Q: What does band alignment in G0W0 (on r2SCAN's bands) give for the (0001) surface of SrLaO(OH)Se [R-3m]?
A: The surface G₀W₀ ionization energy (IE) of the lowest-energy facet is 3.78 eV and the surface G0W0 electron affinity is -0.11 eV.